Calculated properties

Q: What does DFT (r2SCAN) give for LaZn₂PN₄ (I-42m, No. 121)?
A: The vibrational entropy (50 K) is 9.6 J/(mol K), the vibrational entropy (100 K) is 38.4 J/(mol K), the vibrational entropy (200 K) is 99.2 J/(mol K), the vibrational entropy (298 K) is 150.4 J/(mol K), the vibrational entropy (600 K) is 265.6 J/(mol K) and the vibrational entropy (1000 K) is 360.8 J/(mol K).

Q: What does DFT (r2SCAN) give for Na₂CdCl₄ (Pbam, No. 55)?
A: The vibrational entropy (50 K) is 34.3 J/(mol K), the vibrational entropy (100 K) is 100.1 J/(mol K), the vibrational entropy (200 K) is 200.2 J/(mol K), the vibrational entropy (298 K) is 265.3 J/(mol K), the vibrational entropy (600 K) is 385.0 J/(mol K) and the vibrational entropy (1000 K) is 473.2 J/(mol K).

Task: estimate the r2SCAN+U result for Sr₂Cr₃O₈ (P-1, No. 2).
Answer: vibrational entropy (50 K) 13 J/(mol K), vibrational entropy (100 K) 53 J/(mol K), vibrational entropy (200 K) 148 J/(mol K), vibrational entropy (298 K) 235 J/(mol K), vibrational entropy (600 K) 429 J/(mol K) and vibrational entropy (1000 K) 588 J/(mol K)

Q: What does r2SCAN+rVV10 give for scandium(III) telluride (Sc2Te3) (R-3, No. 148)?
A: The vibrational entropy (50 K) is 27.5 J/(mol K), the vibrational entropy (100 K) is 76.5 J/(mol K), the vibrational entropy (200 K) is 148.5 J/(mol K), the vibrational entropy (298 K) is 195.5 J/(mol K), the vibrational entropy (600 K) is 280.5 J/(mol K) and the vibrational entropy (1000 K) is 344.0 J/(mol K).